Simulation summary

formula & symmetry & case & method & remark & result \\
\hline
Sr$_2$In$_3$Sn$_3$ & #47 & - & r2SCAN meta-GGA & - & imaginary part of the interband dielectric function at 0.5 eV 114; imaginary part of the interband dielectric function at 0.75 eV 56; imaginary part of the interband dielectric function at 1 eV 35; imaginary part of the interband dielectric function at 1.25 eV 29; imaginary part of the interband dielectric function at 1.5 eV 23; imaginary part of the interband dielectric function at 2 eV 15 \\
MgAs$_2$ & #14 & - & r²SCAN+rVV10 & - & hole effective mass along the c axis 0.27 m0; b-axis hole mass m$_h$,b 9.8 m0; hole effective mass perpendicular to the bc plane 11 m0 \\
4H-SiC & P63mc & O on C's site next to P on Si's site & r2SCAN meta-GGA & - & E$_b$ (positive if bound) for O$_\text{C}^{+2}$ + P$_\text{Si}^{+1}$ ⇌ (O$_\text{C}$–P$_\text{Si}$)$^{+3}$ -1.57 eV; E$_b$ (positive if bound) for O$_\text{C}^{+1}$ + P$_\text{Si}^{+1}$ ⇌ (O$_\text{C}$–P$_\text{Si}$)$^{+2}$ 0.22 eV; E$_b$ (positive if bound) for O$_\text{C}^{0}$ + P$_\text{Si}^{+1}$ ⇌ (O$_\text{C}$–P$_\text{Si}$)$^{+1}$ 1.57 eV \\
WSeS (tungsten sulfoselenide) & #164 & vacancy on the Se sublattice, in the growth that favours it most & r²SCAN+rVV10 with HSE06 band edges & - & defect formation energy of the 0 charge state for E$_F$ at the valence band edge 1.95 eV; defect formation energy of the -1 charge state for E$_F$ at the valence band edge 3.00 eV; defect formation energy of the -2 charge state for E$_F$ at the valence band edge 4.64 eV \\
AgFe$_2$Br$_6$Cl$_2$ & #2 & - & r²SCAN+U+rVV10 & - & E_above_hull 85 meV atom⁻¹; ρ 3.69 g/cm3 \\
Hf$_5$MnZn$_4$ & #123 & - & r2SCAN meta-GGA & - & cell volume per atom 17.3 Å³/atom \\
Ba$_2$Ca$_2$BiPO & #107 & hole carriers & HSE06 + spin-orbit coupling & - & Seebeck coefficient α for a doping density of 1e+18/cm³ at 900 K 46 μV/K; Seebeck coefficient α for a doping density of 1e+19/cm³ at 900 K 252 μV/K; Seebeck coefficient α for a doping density of 1e+20/cm³ at 900 K 141 μV/K \\
La$_3$Co$_7$B$_2$ & #12 & - & r2SCAN meta-GGA & - & slope of ln(magnetic moment) vs. ln(volume) 2.91; hydrostatic bulk modulus 101 GPa \\
ScSn & #141 & - & r2SCAN meta-GGA & - & PDOS(E$_F$) of scandium 3d orbitals per eV per atom of Sc 0.37; PDOS(E$_F$) of tin 5s orbitals per eV per atom of Sn 0.007; PDOS(E$_F$) of tin 5p orbitals per eV per atom of Sn 0.13 \\
a-HfO$_2$ with a largely disordered Mg$_3$V overlayer & - & - & r²SCAN with HSE06 band edges & a learned potential made the glass; doubtful & Φ$_{Bp}$ 4.567 eV \\
α2-Ti$_3$Al(0001) covered by hexagonal Ti(0001), fit 2 & - & - & r²SCAN+rVV10 & - & ideal work of separation 4.80 J/m^2; smallest cross-interface atomic separation 2.85 Å; contact potential across the interface 0.422 eV \\
Mg2SiO4 & Cmc21 & - & r2SCAN meta-GGA & - & rms vibrational amplitude of Mg in the a direction at 298 K 0.064 Å; RMS atomic displacement (Mg, b axis, 298 K) 0.069 Å; u$_{rms}$ of Mg along c at 298 K 0.090 Å; rms vibrational amplitude of Si in the a direction at 298 K 0.060 Å; RMS atomic displacement (Si, b axis, 298 K) 0.057 Å; u$_{rms}$ of Si along c at 298 K 0.052 Å \\
CuHg2AlSe4 & I-4 & Al on Cu's site & r²SCAN+rVV10 with HSE06 band edges & further charges may be stable & (+1/+2) charge transition level above the VBM 0.86 eV; (+1/+2) charge transition level below the CBM 0.01 eV; (0/+1) charge transition level above the VBM 0.87 eV; (0/+1) charge transition level below the CBM 0.00 eV \\
Hf$_4$AlC$_2$Bi & #187 & - & r2SCAN meta-GGA & - & density of states at the Fermi energy 0.26 per eV per atom \\
Li$_3$TaO$_4$ (lithium orthotantalate) & #13 & - & r2SCAN meta-GGA & - & Froehlich coupling parameter of the electron polaron 3.60; stabilisation energy of the electron polaron 309 meV; electron polaron effective mass 3.5 m0; mean LO phonon frequency ω$_{LO}$ 82 meV \\
Ta$_3$Al$_2$C & #213 & Ni on the Al site, 1 in 16 & r2SCAN meta-GGA & - & unit cell dimension a 7.048 Å; average nearest-neighbor distance at the 12-coordinate dopant site 2.821 Å; change in cell volume per atom -0.424 % \\
Rb$_2$LiAlH$_6$ & #225 & (110) surface plane, 5.6 Å film & HISS & - & CBM depth below vacuum 1.47 eV \\
Sr$_4$SbBiO & #107 & - & r2SCAN meta-GGA & - & ρ 5.273 g/cm3; mean nearest-neighbour (NN) spacing 2.883 Å; unit cell dimension a 4.987 Å; unit-cell parameter c 17.66 Å; average nearest-neighbor distance at the 13-coordinate Sb site 3.673 Å \\
Ba$_2$MnTe$_2$F$_2$ & #115 & - & r²SCAN+rVV10 & - & CBM effective mass 0.88 m0 \\
SrBeSi & P63/mmc & - & r2SCAN meta-GGA & - & ρ 3.19 g/cm3; formation energy ΔE$_{cp}$ relative to the most competing phases 43 meV atom⁻¹; cohesive energy (E$_{coh}$) 3.75 eV per atom; density of states at the Fermi level 0.22 per eV per atom \\
K$_3$NpCl$_7$ & #8 & - & r²SCAN+rVV10 & - & E_above_hull 34 meV atom⁻¹; cohesive energy (E$_{coh}$) 3.80 eV per atom; ρ 2.91 g/cm3; DFT+SOC formation energy -2.267 eV per atom \\
Rb$_2$SeBr$_4$ & #139 & - & r²SCAN + spin-orbit coupling & - & valence-band spin-splitting energy 0.00 meV; spin-splitting coefficient α$_{VB}$ 0.00 eV Å; CB spin splitting 0.00 meV; conduction-band spin-splitting constant α 0.00 eV Å \\
Ti$_2$GeO$_6$ & #72 & - & r2SCAN meta-GGA & - & net magnetic moment μ 0.00 Bohr magnetons per atom \\
RbPuSbO$_6$ & #74 & - & r2SCAN meta-GGA & - & E_above_hull 64 meV atom⁻¹; cohesive energy (E$_{coh}$) 4.75 eV per atom; ρ 6.04 g/cm3; DFT+SOC formation energy -2.179 eV per atom \\